Task: estimate the r²SCAN+rVV10 result for hexagonal KNbS2 [P63/mmc].
Answer: ΔE_f -1.4 eV atom⁻¹

Q: What does PBEsol give for trigonal BAlPSb [P3m1]?
A: The ΔE_f is -0.1 eV atom⁻¹.